1. TiTaO4 (space group P-421m): r²SCAN+U average linear thermal expansion coefficient at room temperature from r2SCAN+U in the full quasi-harmonic approximation 3.6 ppm/K, fraction of the positive contribution to thermal expansion canceled by modes with negative Grüneisen parameters at room temperature (r2SCAN+U) 14 %, r2SCAN+U lattice thermal conductivity divided by linear CTE at room temperature 2.92 MW/m